{"compound": "AgInTeSe", "space_group": "Pc", "system": "50% unlike-species pairs, P1 ordering", "method": "DFT (PBEsol)", "ΔE vs. I212121 order [meV per atom]": 3.819}